Calculated properties

Formula	Symmetry	Method	Phonon-limited resistivity at 300 K along the best direction in r2SCAN [μΩ cm]
HfTi5N5	C2/m	DFT (r2SCAN)	34.84